Computed values

Task: estimate the r2SCAN with HSE06 band edges result for a Zr_{Ho} center in Cu1 Ho1 S2 in Pnma, No. 62 (remark: further charges may be stable).
Answer: unpaired electron count excluding 4f shells at charge +1 0.00 and unpaired electron count excluding 4f shells at charge 0 1

Task: estimate the r2SCAN with HSE06 band edges result for a Gd_{Mg} center in Mg2 S1 Se1 in P3m1, No. 156 (site 1a at 0 0 0) (remark: further charges may be stable).
Answer: unpaired electron count excluding 4f shells at charge +1 0.00 and unpaired electron count excluding 4f shells at charge 0 1